With r2SCAN, we obtain for Ag2In2Sb [P-3m1] a ρ_calc of 7.734 g/cm³, a nearest-neighbor distance averaged over all atoms of 2.874 Å, a lattice constant a of 4.560 Å, a c-axis length of 6.761 Å and a mean bond length between the Ag site and its 7 nearest neighbours of 2.916 Å.

Calculations on hexagonal V4InZnC2 [P-6m2] with r2SCAN yield a ρ_calc of 6.760 g/cm³, a nearest-neighbor distance averaged over all atoms of 2.213 Å, a lattice constant a of 2.956 Å, a c-axis length of 13.24 Å and a mean bond length between the Zn site and its 12 nearest neighbours of 2.845 Å.

Calculations on a random alloy of Mn0.5Ca1.5SiO4 [Pnma] with r²SCAN+U yield a ρ_calc of 3.24 g/cm³.

Calculations on rhombohedral TiWC2 [R-3m] with PBEsol yield a ρ_calc of 10.47 g/cm³, an energy above the convex hull of competing phases of 107 meV/atom and an electronic DOS g(EF) of 0.18 per eV per atom.

Calculations on CuPt3O4 [Cmmm] with r²SCAN+rVV10 yield a ρ_calc of 12.09 g/cm³, an energy above the convex hull of competing phases of 37 meV/atom, an E_coh per atom of 4.77 eV/atom and an electronic DOS g(EF) of 0.38 per eV per atom.

Calculations on kotulskite (PdTe) [P63/mmc] with r2SCAN yield a ρ_calc of 8.94 g/cm³, an E_coh per atom of 3.54 eV/atom and an electronic DOS g(EF) of 0.54 per eV per atom. When PdTe (P63/mmc) is measured, the density is 9.18 g/cm³ (kotulskite, nickeline type) and the cohesive energy is 626 kJ/mol (heats of formation).

Calculations on tetragonal LaVO4 [I41/a] (initial space group I41/a) with r2SCAN yield a ρ_calc of 5.221 g/cm³, a nearest-neighbor distance averaged over all atoms of 1.855 Å, a lattice constant a of 5.202 Å, a c-axis length of 11.93 Å and a shortest distance between vanadium and a neighbouring atom of 1.723 Å.

With r²SCAN+rVV10, we obtain for amorphous Ta0.39La0.26Zr0.22Hf0.13O2.065 (remark: a learned potential made the glass) a volumetric mass density of 7.173 g/cm³, a Young's modulus of 101.036 GPa, an average cation CN of 6.418, a bond length (mean) of 2.182 Å and a per-atom formation energy of -3.460 eV/atom.

Calculations on Bi2ReO6 [I4/mmm] with r2SCAN yield a ρ_calc of 9.90 g/cm³, an energy above the convex hull of competing phases of 24 meV/atom, an E_coh per atom of 4.77 eV/atom and an electronic DOS g(EF) of 0.25 per eV per atom.

With r2SCAN, we obtain for tetragonal La2BiN [P4/nmm] a ρ_calc of 7.45 g/cm³, an energy above the convex hull of competing phases of -45 meV/atom, an E_coh per atom of 5.23 eV/atom and an electronic DOS g(EF) of 0.06 per eV per atom.

With r²SCAN+rVV10, we obtain for rhombohedral PbZr4S8 [R-3m] a ρ_calc of 4.30 g/cm³, an energy above the convex hull of competing phases of 39 meV/atom, an E_coh per atom of 5.60 eV/atom and an electronic DOS g(EF) of 0.40 per eV per atom.

Calculations on monoclinic Sm2O2(O2) [C2/m] with r2SCAN yield a ρ_calc of 7.29 g/cm³ and an energy above the convex hull of competing phases of -43 meV/atom.

Calculations on orthorhombic Cu2SnS2Se [Imm2] with r2SCAN yield a ρ_calc of 5.123 g/cm³, a nearest-neighbor distance averaged over all atoms of 2.345 Å, a lattice constant a of 3.942 Å, a lattice parameter b of 11.67 Å, a c-axis length of 5.477 Å and a mean bond length between the Sn site and its 4 nearest neighbours of 2.519 Å.

Calculations on rhombohedral Gd3ScO6 [R-3] with r2SCAN yield a ρ_calc of 6.93 g/cm³, an energy above the convex hull of competing phases of -2 meV/atom and an E_coh per atom of 7.08 eV/atom.

With r2SCAN, we obtain for LaAl2 [Cmmm] a ρ_calc of 4.15 g/cm³, an energy above the convex hull of competing phases of 30 meV/atom, an E_coh per atom of 4.22 eV/atom and an electronic DOS g(EF) of 0.57 per eV per atom. In experiments on LaAl2 (Fd-3m), the density is 4.74 g/cm³ (X-ray density).

With r2SCAN, we obtain for ZnHfN2 [P3m1] a ρ_calc of 9.37 g/cm³, an energy above the convex hull of competing phases of -69 meV/atom and an E_coh per atom of 5.55 eV/atom.

With r²SCAN+U, we obtain for SrCo3O6 [C2] a ρ_calc of 5.03 g/cm³.

With r2SCAN, we obtain for rhombohedral Sc5YGaN7 [R3m] a ρ_calc of 4.918 g/cm³, a nearest-neighbor distance averaged over all atoms of 2.250 Å, a lattice constant a of 3.213 Å, a c-axis length of 54.53 Å and a mean bond length between the Y site and its 6 nearest neighbours of 2.351 Å.

With r²SCAN+rVV10, we obtain for tetragonal ZnPtS2 [P42/mmc] a ρ_calc of 7.11 g/cm³, an energy above the convex hull of competing phases of 101 meV/atom and an E_coh per atom of 4.13 eV/atom.

Calculations on amorphous Hf48Ba40Ti12 oxide with r²SCAN+rVV10 (remark: a learned potential made the glass) yield a density d of 6.86 g/cm³.

Calculations on cubic Zr3S4 [I4132] with r2SCAN yield a ρ_calc of 4.84 g/cm³, an E_coh per atom of 5.90 eV/atom and an electronic DOS g(EF) of 0.37 per eV per atom.

Calculations on orthorhombic Ca2ZnP2 [Cmc21] with r²SCAN+rVV10 yield a ρ_calc of 3.17 g/cm³, an energy above the convex hull of competing phases of -62 meV/atom and an E_coh per atom of 3.80 eV/atom.

Calculations on rhombohedral Rh5Pd3Sn2 [R-3m] with r2SCAN yield a ρ_calc of 11.71 g/cm³, an energy above the convex hull of competing phases of 56 meV/atom, an E_coh per atom of 4.86 eV/atom and an electronic DOS g(EF) of 0.97 per eV per atom.

Calculations on tetragonal ScTi2Mo [P4/mmm] with r2SCAN yield a ρ_calc of 5.31 g/cm³.

With r2SCAN, we obtain for tetragonal Hf2RhCu3 [P4mm] a ρ_calc of 11.87 g/cm³, a nearest-neighbor distance averaged over all atoms of 2.679 Å, a lattice constant a of 3.321 Å, a c-axis length of 8.247 Å and a mean bond length between the Cu site and its 10 nearest neighbours of 2.720 Å.

Calculations on orthorhombic Y2Ti3O9 [Pnma] with r²SCAN+rVV10 yield a ρ_calc of 4.75 g/cm³, an energy above the convex hull of competing phases of 55 meV/atom and an E_coh per atom of 7.10 eV/atom.

Calculations on tetragonal Ag3As2O7 [P-421m] with r2SCAN yield a ρ_calc of 5.20 g/cm³, an energy above the convex hull of competing phases of 122 meV/atom and an E_coh per atom of 3.61 eV/atom.

With r2SCAN, we obtain for trigonal RaCd2P2 [P-3m1] a ρ_calc of 6.350 g/cm³, a nearest-neighbor distance averaged over all atoms of 2.816 Å, a lattice constant a of 4.455 Å, a c-axis length of 7.803 Å and a mean bond length between the P site and its 4 nearest neighbours of 2.701 Å.

Calculations on monoclinic CsLi14TaSb4S20 [P21] with r²SCAN+rVV10 yield a ρ_calc of 2.77 g/cm³, an energy above the convex hull of competing phases of 23 meV/atom and an E_coh per atom of 3.67 eV/atom.

Calculations on monoclinic ZnSc4Ga2GeS12 [P21] with r2SCAN yield a ρ_calc of 3.03 g/cm³, an energy above the convex hull of competing phases of 32 meV/atom and an E_coh per atom of 4.57 eV/atom.

Calculations on orthorhombic LaAgPt2Al2 [Cccm] with r2SCAN yield a ρ_calc of 10.16 g/cm³, a nearest-neighbor distance averaged over all atoms of 2.691 Å, a lattice constant a of 5.796 Å, a lattice parameter b of 9.705 Å, a c-axis length of 8.030 Å and an average distance between Ag and its 8 nearest neighbours of 2.745 Å.

With r2SCAN, we obtain for TaNiB [Pnma] a ρ_calc of 12.79 g/cm³, an energy above the convex hull of competing phases of -29 meV/atom, an E_coh per atom of 6.94 eV/atom and an electronic DOS g(EF) of 0.08 per eV per atom.